Simulation summary

formula; symmetry; case; theory; remark; result
Ni12Tm2P7; P-6, #174; -; r²SCAN; -; resistivity times mean free path along worst axis 60.2 ×10⁻¹⁶ Ω m²
InAuAgMg; F-43m, #216; -; r²SCAN; -; "elastic constant (C11) 96.8 GPa; elastic constant (C12) 88.4 GPa; elastic constant (C44) 52.4 GPa"
Mg2Sn2Sb3P; C2; (31-1) surface; r2SCAN+rVV10; -; surface energy 0.59 J/m2
LiZnAsO4·H2O; Pna21; -; r²SCAN; -; isochoric specific heat at 298 K 0.713 J/(g K)
AlInO2; R-3m, #166; -; r2SCAN+rVV10; -; net magnetic moment 0.00 μB/atom
CrFeLa2O6; P21/c, #14; -; r2SCAN+U and HSE06; -; static dielectric constant 26.8
melt-quenched amorphous NbZrLaOx (Nb:Zr:La = 74:21:5); -; -; r2SCAN+rVV10; a learned potential made the glass; "density 4.492 g/cm³; Young's modulus 71.182 GPa; mean coordination of the cations 5.844; mean bond length 2.028 Å; formation energy -3.034 eV/atom"
NaAgLiSb; P63mc; -1% biaxial strain in the (0001) plane; PBEsol0; -; "theoretical smallest direct gap 0.991 eV; energy relative to the unstrained cell 1.538 meV/atom; mean in-plane stress, positive in tension -1.001 GPa"
tetragonal perovskite cesium lead iodide dibromide; P4/mbm, #127; -; r2SCAN shifted to the HSE06 gap with spin–orbit coupling; -; "refractive index at 589 nm (across c) 2.30; refractive index at 589 nm (along c) 2.95"
Ta2Y4Si3C3; C2/c, #15; -; r²SCAN; -; "states at the Fermi level per eV per atom of its element (Y 4d) 0.51; states at the Fermi level per eV per atom of its element (Ta 5d) 0.61; states at the Fermi level per eV per atom of its element (Si 3p) 0.21; states at the Fermi level per eV per atom of its element (C 2p) 0.098"
SrCaAu2Zn; Imm2; -1% uniaxial strain along [001]; PBEsol; -; lowest optical phonon at the zone centre (negative if imaginary) 56.76 cm⁻¹
Ni12CrGe3; P4/mmm, #123; -; r²SCAN; -; "plasma frequency 1.88 eV; rms Fermi velocity 1.54 ×10⁵ m/s; resistivity times mean free path 24.6 ×10⁻¹⁶ Ω m²; lowest plasma frequency 1.43 eV; highest plasma frequency 2.07 eV; resistivity times mean free path along best axis 20.7 ×10⁻¹⁶ Ω m²"